First-principles data

Compound  Space group  Theory  Result
scheelite-type PrAsO4  -  r²SCAN  unit-cell volume (Z = 4) 311.0 Å³; volume per atom 12.96 Å³
NaLaLiInCl6  R3  vdW-DF-cx  unit-cell volume (hexagonal axes) 842.0 Å³; number of atoms in the cell 30
Cu3Nb7O19  C2  r²SCAN+U  unit-cell volume (58 atoms) 692.5 Å³
VAl2  P6/mmm  LDA  unit-cell volume (Z = 1) 41.98 Å³; volume per atom 13.99 Å³
TiTaNiCu2  P4/nmm  PET-OMat-S (machine-learned potential)  unit-cell volume (Z = 2) 139.3 Å³; volume per atom 13.93 Å³
LaRh6SiAs3  P-6m2  r²SCAN  unit-cell volume 171.3 Å³; number of atoms in the cell 11; volume per atom 15.57 Å³
Ge7Si5  No. 5  GGA-PBEsol  unit-cell volume 516.3 Å³; number of formula units Z 2
Rb2KNaPb4Sb4  No. 8  PET-MAD-S 1.6+D3(BJ) (machine-learned potential)  unit-cell volume (24 atoms) 884.3 Å³; volume per atom 36.85 Å³
aluminate sodalite Sr4Al6O12S  -  r²SCAN  unit-cell volume (Z = 2) 799.1 Å³; volume per atom 17.37 Å³
Sn2As12P7  P-3  r²SCAN  unit-cell volume 943.3 Å³; number of formula units Z 2
Mo5S2Se6Te2  No. 156  rVV10  unit-cell volume 325.2 Å³; number of formula units Z 1
Y4Ag4SeS3Te4  No. 8  GGA-PBEsol  unit-cell volume 801.1 Å³; number of formula units Z 2
CuGeAsTe  No. 29  r²SCANh  unit-cell volume (16 atoms) 386.1 Å³; volume per atom 24.13 Å³
SnMoSSe3  No. 6  r²SCAN+rVV10  unit-cell volume (Z = 1) 140.4 Å³
BaTa2Se3S  No. 35  r²SCAN+rVV10  unit-cell volume (Z = 4) 672.6 Å³
MgIrGa  No. 107  LDA  unit-cell volume (6 atoms) 87.89 Å³
rock salt InN  No. 225  GGA-PBEsol  unit-cell volume 100.4 Å³; number of formula units Z 4
LiMgAs  F-43m  GGA-PBEsol  unit-cell volume 233.0 Å³; number of atoms in the cell 12
TmCr4Al8  No. 139  r²SCAN  unit-cell volume 417.3 Å³; number of formula units Z 2
cubic perovskite RbCdF3  -  LDA+U  unit-cell volume 81.93 Å³; number of atoms in the cell 5
TlCu2InCl6  No. 148  GGA-PBEsol  unit-cell volume (hexagonal axes, Z = 3) 810.0 Å³; volume per atom 27.00 Å³
Hf3GeN2  No. 194  r²SCAN  unit-cell volume 166.9 Å³; number of formula units Z 2; volume per atom 13.91 Å³
AgTaS2  No. 194  r²SCAN+rVV10  unit-cell volume (Z = 2) 149.3 Å³; volume per atom 18.66 Å³
CaF2-type NiSi2  -  mBEEF  unit-cell volume 154.1 Å³; number of atoms in the cell 12; volume per atom 12.84 Å³
Ti2CO2  No. 11  r²SCAN+rVV10  unit-cell volume (80 atoms) 838.4 Å³
CsHgMoS4  No. 216  r²SCAN  unit-cell volume 1361 Å³; number of formula units Z 4; volume per atom 48.59 Å³
In2Ga2AlP5  No. 44  PET-OMAD-S (machine-learned potential)  unit-cell volume (20 atoms) 443.1 Å³
NaGeI3  No. 160  GGA-PBEsol  unit-cell volume (hexagonal axes, 15 atoms) 606.9 Å³
Cu6TaNbTe8  No. 111  PET-MAD-S 1.6 (machine-learned potential)  unit-cell volume 423.4 Å³; number of formula units Z 1; volume per atom 26.46 Å³
GeS2  No. 122  r²SCAN  unit-cell volume (12 atoms) 290.8 Å³
Al3P2As  No. 8  GGA-PBEsol  unit-cell volume (Z = 4) 509.3 Å³; volume per atom 21.22 Å³
CeCoIrB2C  No. 22  GGA-PBEsol  unit-cell volume (Z = 4) 278.3 Å³